Q: What does r2SCAN meta-GGA give for antiperovskite Sc$_{3}$InN (Pm-3m)?
A: The rms displacement along one axis at 0 K (Sc) is 0.043 Å, the rms displacement along one axis at 0 K (In) is 0.036 Å and the rms displacement along one axis at 0 K (N) is 0.054 Å.

Task: estimate the r2SCAN meta-GGA result for trigonal zirconium nitride Zr$_{6}$N (P-31m).
Answer: plasma frequency 2.46 eV, rms Fermi velocity 2.36 ×10⁵ m/s, resistivity times mean free path 21.4 ×10⁻¹⁶ Ω m², lowest plasma frequency 2.34 eV, highest plasma frequency 2.69 eV and resistivity times mean free path along best axis 16.9 ×10⁻¹⁶ Ω m²

Q: What does r2SCAN meta-GGA give for trigonal actinium scandium plutonium oxide AcScPuO$_{6}$ (P-31c)?
A: The effective density of valence states at 300 K is 4.8e+20 per cm³, the distance to the next valence band of its spin is 0.00 eV and the distance to the valence top of the other spin is 1.16 eV.

Q: What does r2SCAN meta-GGA give for Ir4PrB4 (#86)?
A: The interband ε2 (3 eV) is 14 and the interband ε2 (5 eV) is 10.

Q: What does Boltzmann equation in r2SCAN+U give for Y3CoO6 (Cmc21)?
A: The share of the lattice thermal conductivity that is tunnelling between modes at 300 K by the Boltzmann equation in r2SCAN+U is 12.87 % and the mean width of the phonons, as a share of their frequency, at 300 K by the Boltzmann equation in r2SCAN+U is 2.63 %.

Task: estimate the GGA-PBEsol result for the V$_{\mathrm{Cr}}^{0}$ defect (site 3 of 5) in tetragonal tantalum niobium chromium nitride Ta$_{2}$NbCr$_{5}$N$_{4}$ (P4mm) (48-atom cell) (remark: doubtful).
Answer: density of states within about 0.4 eV of the Fermi level 0.485 states/eV per atom, spin polarisation near the Fermi level 11.62 %, net spin moment of the cell 9.085 μB and largest spin moment on one atom 2.000 μB

Task: estimate the r2SCAN with HSE06's shift result for amorphous germanium-antimony-selenium-sulfur (20 at.% Ge, 22 at.% Sb, 43 at.% Se and 15 at.% S) (remark: a learned potential made the glass).
Answer: refractive index at 1550 nm 2.991

Task: estimate the r2SCAN meta-GGA result for monoclinic sodium actinium aluminum hydride Na$_{2}$AcAlH$_{8}$ (P2/m).
Answer: field gradient Vzz (Al) 3.20 ×10²¹ V/m², field gradient's asymmetry (Al) 0.35, quadrupole coupling size (Al) 11.4 MHz and highest NQR line (Al) 3.33 MHz

Task: estimate the r2SCAN meta-GGA result for trigonal GeSiO$_{4}$ (P3$_{1}$21).
Answer: formation energy -2.38 eV per atom

Task: estimate the r2SCAN meta-GGA result for hexagonal hafnium manganese antimonide Hf$_{6}$MnSb$_{2}$ (P-62m).
Answer: states at Fermi level with spin-orbit coupling 0.44 per eV per atom

Q: What does r2SCAN+rVV10 with HSE06 band edges give for the H$_{\mathrm{i}}$ defect in tetragonal mercury beryllium selenide Hg$_{4}$BeSe$_{5}$ (I-4)?
A: The transition level above valence band (+1/0) is 0.62 eV and the transition level below conduction band (+1/0) is 0.00 eV.

Task: estimate the r2SCAN+SOC result for monoclinic RaSrSTe (Cm) (remark: doubtful: it includes the strain energy of another functional's geometry).
Answer: formation energy -2.13 eV per atom

Q: What does r2SCAN meta-GGA give for monoclinic magnesium copper germanide Mg$_{2}$Cu$_{3}$Ge$_{2}$ (C2/m)?
A: The width of hyperbolic range is 0.00 eV and the mean interband ε2 from 800 to 2500 nm is 35.

Task: estimate the SevenNet-0 (machine-learned potential) result for tetragonal BaSrCa$_{2}$Sb$_{2}$O (I4mm) (-3.6% biaxial strain in the (001) plane).
Answer: energy relative to the unstrained cell 16.69 meV/atom and mean in-plane stress, positive in tension -2.623 GPa

Task: estimate the r2SCAN shifted to the HSE06 gap result for hexagonal dysprosium zinc phosphide DyZn$_{3}$P$_{3}$ (P6$_{3}$/mmc) (remark: 4f levels left out).
Answer: theoretical onset above band gap 1.32 eV, onset of direct absorption at 10 per μm 2.35 eV, direct absorption at 589 nm 1.6 per μm and efficiency of an ideal solar cell 0.5 μm thick by direct absorption 5.2 %

Task: estimate the r2SCAN+rVV10 result for SrHfO$_{3}$(001) [Pnma]/SiGe(110) [F-43m].
Answer: work of separation 1.80 J/m², shortest distance across 1.72 Å and interface dipole -1.63 eV

Q: What does r2SCAN meta-GGA give for tetragonal barium platinum indium germanide BaPtIn$_{2}$Ge (I4mm)?
A: The reflectance (450 nm) is 54 %, the reflectance (550 nm) is 58 %, the reflectance (633 nm) is 54 % and the reflectance (650 nm) is 54 %.

Task: estimate the r2SCAN meta-GGA result for the V$_{\mathrm{Sb}}^{0}$ defect in cubic cobalt antimonide CoSb$_{3}$ (Im-3) (Sb-rich).
Answer: unrelaxed formation energy 3.26 eV and change of net moment 1 μB

Q: What does r2SCAN with HSE06 band edges give for the B$_{\mathrm{Si}}$ defect in tetragonal BeAl$_{2}$SiN$_{4}$ (I-42m) (remark: further charges may be stable)?
A: The emission width at 300 K (electron capture at charge 0) is 0.78 eV.

Task: estimate the r2SCAN meta-GGA result for Ba2AlSbO6 (Fm-3m).
Answer: formation energy -2.70 eV per atom

Q: What does r2SCAN meta-GGA give for the V$_{\mathrm{Cr}}^{0}$ defect (4-fold site) in triclinic rubidium chromium chloride RbCrCl$_{3}$ (P-1) (30-atom cell) (remark: not the ground state)?
A: The net spin moment of the cell is 18 μB and the largest spin moment on one atom is 3.580 μB.

Q: What does r2SCAN+D3(BJ) give for orthorhombic Ti$_{2}$Br$_{5}$Cl (Amm2)?
A: The theoretical band gap is 0.45 eV.

Task: estimate the rVV10 result for trigonal calcium manganese oxide CaMn$_{2}$O$_{8}$ (P-3m1).
Answer: theoretical band gap 1.42 eV

Task: estimate the PET-OMAD-S (machine-learned potential) result for hexagonal zirconium platinum germanide ZrPtGe (P6$_{3}$mc).
Answer: formation energy -1.02 eV per atom

Q: What does r2SCAN meta-GGA give for orthorhombic yttrium iron silicide Y$_{3}$Fe$_{4}$Si$_{6}$ (Cmmm)?
A: The largest atomic moment is 2.62 μB, the magnetisation is 0.00 T, the size of the spin polarisation at Fermi level is 0.00 % and the lead of parallel spins over the best other order is -6 meV per magnetic atom.

Task: estimate the r2SCAN meta-GGA result for monoclinic FrPuSbO$_{6}$ (C2/m).
Answer: mean electron effective mass 1.50 electron masses

Q: What does r2SCAN meta-GGA give for orthorhombic Si$_{2}$CGe (Cmm2) (+3% uniaxial strain along [001])?
A: The density of states within about 0.4 eV of the Fermi level is 0.048 states/eV per atom, the energy relative to the unstrained cell is 7.627 meV/atom and the uniaxial stress, positive in tension is 5.437 GPa.

Q: What does HSE06 hybrid DFT give for cubic BaTiO$_{3}$?
A: The theoretical least direct gap is 3.33 eV, the density is 6.16 g/cm³ and the energy above competing phases is 12 meV/atom.
In experiments on BaTiO3 (Pm-3m), the band gap is 3.41 eV (thermal gap from high-temperature equilibrium conductivity (above 600 C), conductivity minimum vs PO2) and the density is 6.02 g/cm³ (cubic).

Q: What does r2SCAN+rVV10 give for Immm Rb2PtS2(001) on I4/mmm Ba4Sb2O(001)?
A: The work of separation is 0.53 J/m², the shortest distance across is 3.21 Å and the interface dipole is -2.57 eV.

Q: What does PET-OMat-S (machine-learned potential) give for orthorhombic strontium copper oxide Sr$_{2}$CuO$_{3}$ (Immm) (remark: without LO-TO splitting)?
A: The highest zone-center phonon frequency is 500 cm⁻¹.

Q: What does r2SCAN+rVV10 give for IrP$_{3}$(100) [Im-3]/GaAs(100) [F-43m], coincidence cell 2?
A: The shortest distance across is 2.30 Å and the interface dipole is -0.142 eV.

Task: estimate the PET-OMat-S (machine-learned potential) result for cubic gallium niobium oxide GaNbO$_{4}$ (F-43m) (-0.75% uniaxial strain along [110]).
Answer: energy relative to the unstrained cell 0.205 meV/atom and uniaxial stress, positive in tension -0.355 GPa